First-principles data

When Hf3Mn8In (P3m1) is calculated with r2SCAN, the formation energy is -0.14 eV per atom.
When Ga2B3P5 (Imm2, #44) is calculated with PET-OMAD-S (machine-learned potential), the shear modulus (Hill average) is 84.87 GPa, the Young's modulus (Hill average) is 206.3 GPa, the Poisson's ratio (Hill average) is 0.215, the Vickers hardness (empirical estimate) is 12.82 GPa, the longitudinal speed of sound in a polycrystal is 7.893 km/s and the transverse speed of sound in a polycrystal is 4.754 km/s.
We ran r2SCAN on ZrCoAl (P-62m, #189) and found that its states at the Fermi level per eV per atom of its element (Zr 4d) is 0.62, its states at the Fermi level per eV per atom of its element (Co 3d) is 0.57 and its states at the Fermi level per eV per atom of its element (Al 3p) is 0.40.
We ran GFN1-xTB (tight binding) on Ga7P3As3Sb (Imm2, #44) and found that its volume is 24.0 Å³ per atom.
We ran r2SCAN on TiWTc (Cmcm, #63) and found that its states at the Fermi level is 0.41 per eV per atom.
We ran r2SCAN on the ThTcGaH2 (112) surface (Cmcm, #63) and found that its surface energy is 1.21 J/m².
When TbYAg2Se4 (Cmm2, #35) is calculated with r2SCAN, the electron mass (along c) is 0.37 m_e, the electron mass (along a) is 0.43 m_e and the electron mass (along b) is 0.48 m_e.
We ran r2SCAN on the (001) surface of K2Na2IrO4 (P21/c) (ending in half a plane of K over O, Na2O, KIrO, O, O, KIrO, Na2O, O and 2 K, from the bulk band edges) and found that its surface ionization energy is 2.43 eV.
We ran r2SCAN on La2Be2GeO7 (P-42_1m, #113) (at a temperature of 600 K) and found that its lattice thermal conductivity within one 100 nm grain (a) is 2.7 W/(m K), its lattice thermal conductivity within one 100 nm grain (b) is 2.7 W/(m K) and its lattice thermal conductivity within one 100 nm grain (c) is 2.3 W/(m K).
When BaSrOsH6 (F-43m, #216) is calculated with HSE06, the formation energy is -0.65 eV per atom.
We ran r2SCAN+rVV10 with HSE06 band edges on a substitutional oxygen impurity at the selenium site in As2Se3 (arsenic selenide) (C2/m, #12) (4i site at (0.27, 0, 0.33)) and found that its zero phonon line (electron capture at charge -1) is 0.75 eV, its mean phonon energy (electron capture at charge -1) is 15 meV and its classical barrier to nonradiative capture (electron capture at charge -1) is 0.08 eV.
We ran LDA on tetragonal germanium phosphide and found that its density of states within about 0.4 eV of the Fermi level is 0.256 states/eV per atom.
We ran PBEsol on Ti2Mo (I4/mmm) and found that its resistivity times mean free path, ρλ (in the basal plane) is 5.225 10⁻¹⁶ Ω m² and its resistivity times mean free path, ρλ (along c) is 9.859 10⁻¹⁶ Ω m².
When SrFe2OS2 (Pmmn) is calculated with r2SCAN, the volume is 18.7 Å³ per atom.
When Hf5ZnSb3 (P6_3/mcm, #193) is calculated with r2SCAN, the colour CIELAB (L*) is 78, the colour CIELAB (a*) is 1, the colour CIELAB (b*) is 6 and the colour CIELAB (C*) is 6.
When VIr4Ni3 (I4/mmm, #139) is calculated with PET-OMat-S (machine-learned potential), the formation energy is -0.18 eV per atom.
We ran r2SCAN+rVV10 on RbBS2 (R-3c, #167) and found that its energy above hull is 0.0 meV/atom, its cohesive energy is 4.34 eV/atom and its density is 2.51 g/cm³.
When SbF3 (Imm2) is calculated with r2SCAN+rVV10, the electron effective mass is 1.70 electron masses.
We ran LDA on the (101) surface of RhPt (P4/nmm) (10.2 Å film) (remark: doubtful: it includes the strain energy of another functional's geometry) and found that its surface energy is 2.73 J/m².
We ran r2SCAN on Dy3Ni6Si2 (Im-3m) and found that its electrons outside the atoms per formula unit is 0.17.
When LaScPt2Zn (I-4m2, #119) is calculated with r2SCAN, the plasma frequency is 3.73 eV, the rms Fermi velocity is 3.75 ×10⁵ m/s, the resistivity times mean free path is 14.6 ×10⁻¹⁶ Ω m², the lowest plasma frequency is 3.46 eV, the highest plasma frequency is 3.86 eV and the resistivity times mean free path along best axis is 13.3 ×10⁻¹⁶ Ω m².
When MnCr2TiO6 (R3, #146) is calculated with r2SCAN+U, the site moments (Mn) is -4.06 μB.
We ran HSE06 on NaFe(SeO3)2 (Pnma) and found that its sizes of the largest moments within atomic spheres (Fe) is 4.05 μB and its sizes of the largest moments within atomic spheres (O) is 0.10 μB.
When double perovskite Ca2LaRuO6 is calculated with r2SCAN, the calculated least direct gap is 1.55 eV.
We ran r2SCAN on Gd2TiO5 (Pnma, #62) and found that its highest phonon frequency is 868 cm-1, its highest longitudinal phonon frequency at gamma is 868 cm-1, its mean phonon frequency is 339 cm-1, its Debye temperature of the mean phonon frequency is 650 K, its widest phonon gap is 61 cm-1 and its zero point energy is 63.0 meV/atom.
We ran r2SCAN on a neutral silicon vacancy in Sc3MnAl3Si2 (P-62m, #189) (Si-rich limit) and found that its unrelaxed formation energy is 2.39 eV and its change of net moment is 0.1 μB.
We ran r2SCAN+rVV10 on amorphous silicon zirconium boron oxynitride (Si0.69Zr0.24B0.07O0.786N0.786) (remark: a learned potential made the glass) and found that its electronic dielectric constant is 3.77 and its static dielectric constant is 9.92.
We ran r2SCAN on Co3NiSn2 (P2_1/m, #11) and found that its density is 9.08 g/cm³, its energy above competing phases is 66 meV/atom, its cohesive energy is 4.23 eV/atom and its states at Fermi level is 0.55 per eV per atom.
When the Nb2MoGa2 (101) surface (P4/mbm, #127) (7.8 Å thick film) is calculated with PBEsol+DMFT, the largest lasting moment of a d shell in the paramagnet is 0.129 μB, the largest instantaneous moment of a d shell is 1.806 μB and the mass enhancement of the quasiparticles is 1.112.
When Ir3Zn8 (C2/m, #12) is calculated with r2SCAN, the reflectance (450 nm) is 42 %, the reflectance (550 nm) is 48 %, the reflectance (633 nm) is 52 % and the reflectance (650 nm) is 52 %.
We ran r2SCAN on holes trapped by the film itself in amorphous hafnium-silicon-oxygen (16.7 at.% Hf, 16.7 at.% Si and 66.7 at.% O) (site-averaged) (remark: the same calculation in HSE06 failed its lab check; a learned potential made the glass) and found that its transition level above valence band (+2/+1) is -0.07 eV, its transition level above valence band (+1/0) is 0.12 eV and its transition level above valence band (+2/0) is 0.03 eV.
When C8H5CuN7O2 (P-1) is calculated with r2SCAN+rVV10, the bulk modulus is 21 GPa.